Computed values

Compound	Space group	Functional	Remark	Result
CdZnSeTe	P3m1	r²SCAN	-	conventional cell volume 229.7 Å³; number of atoms in the cell 8; volume per atom 28.72 Å³
NbTe₄I	C2/m	r2SCAN+D4	-	cell volume 915.4 Å³; number of formula units Z 4
Cu₄PdY	R3m	HSE06	-	volume of the unit cell (hexagonal axes, 18 atoms) 276.1 Å³
CoK₃Cl₅	Pnma	r2SCAN+U+rVV10	-	cell volume V (Z = 4) 976.0 Å³
Ni₄ZrHf₂Sb₄	I4̄2m	r²SCAN	-	unit cell volume (22 atoms) 437.6 Å³
RaNaBS₃	C2/m	r²SCAN	-	unit cell volume (Z = 4) 575.3 Å³
double perovskite La₂MgGeO₆	-	LDA	-	unit cell volume (hexagonal axes, 30 atoms) 341.5 Å³; volume per atom 11.38 Å³
trigonal selenium	-	r2SCAN+rVV10	doubtful: it relaxed to a cell whose proportions differ from the given one's by over 8%	volume of the conventional unit cell (3 atoms) 80.49 Å³
VCaO₃	Cmcm	PET-OMat-S (machine-learned potential)	-	volume of the conventional unit cell 347.3 Å³; number of atoms in the cell 20
B2 AuLu	Pm-3m	PBE	-	cell volume (Z = 1) 44.21 Å³
ZnMgO₂	R3̄m	PET-OMat-S (machine-learned potential)	-	unit cell volume (hexagonal axes) 119.1 Å³; number of formula units Z 3
Bi₂O₅S	Aem2	r2SCAN+rVV10	-	unit-cell volume 979.8 Å³; number of formula units Z 8; volume per atom 15.31 Å³
Ta2VCo3	R-3m	PET-OMat-S (machine-learned potential)	-	unit cell volume (hexagonal axes, Z = 3) 237.7 Å³; volume per atom 13.20 Å³
SrGeN₂O₈	C2/m	PBEsol	-	unit cell volume 257.8 Å³; number of atoms in the cell 24
HfTi3O8	Immm	HSE06	-	unit cell volume 260.6 Å³; number of formula units Z 2
Th₄N₄BrCl₃	I4mm	PBEsol	-	unit cell volume 461.1 Å³; number of formula units Z 2
Fe2CoSn3	Cmmm	r²SCAN	-	unit-cell volume (Z = 2) 219.0 Å³
MgTe (magnesium telluride)	F4̄3m	AFQMC	-	volume of the conventional unit cell (Z = 4) 266.9 Å³
Au (gold)	R3̄c	r2SCAN+rVV10	-	volume of the conventional unit cell (hexagonal axes, 42 atoms) 749.3 Å³; volume per atom 17.84 Å³
RuZr₂Ge₂	P4/mbm	r2SCAN+SOC	-	unit cell volume (Z = 2) 174.7 Å³
ZrCoF₇	Cmcm	r²SCAN	-	cell volume V 501.8 Å³; number of atoms in the cell 36; volume per atom 13.94 Å³
Hf3Cu	P4/mmm	r2SCAN+rVV10	-	cell volume V (4 atoms) 76.81 Å³
ZrHfSe₃Te	P3m1	rev-vdW-DF2	-	cell volume (6 atoms) 160.4 Å³
SrSi	Immm	r2SCAN+rVV10	-	conventional cell volume (Z = 20) 1108 Å³; volume per atom 27.71 Å³
Rb2NiBrCl2I	Amm2	HSE06	-	cell volume V 515.0 Å³; number of atoms in the cell 14
Cd2SeS	P-4m2	Stillinger-Weber (force field)	-	volume of the conventional unit cell 104.9 Å³; number of formula units Z 1; volume per atom 26.23 Å³
PbGa₄NaSb₃	P4̄3m	r2SCAN+rVV10	-	volume of the conventional unit cell (Z = 1) 249.8 Å³
Pt₃Fe₁₃	Amm2	r²SCAN	-	unit-cell volume (32 atoms) 404.8 Å³; volume per atom 12.65 Å³
Al₂CoCu	I4/mmm	revPBE	-	unit cell volume (16 atoms) 202.6 Å³; volume per atom 12.66 Å³
Ag₄Si₂TeSe₅	Cm	r²SCAN	-	unit cell volume 616.7 Å³; number of atoms in the cell 24
Zr₃Hf₂N₅	I4/mmm	PET-OMat-S (machine-learned potential)	-	cell volume (20 atoms) 238.8 Å³
HfCuF₇	P2₁	r2SCAN+rVV10	-	unit cell volume (18 atoms) 210.1 Å³; volume per atom 11.67 Å³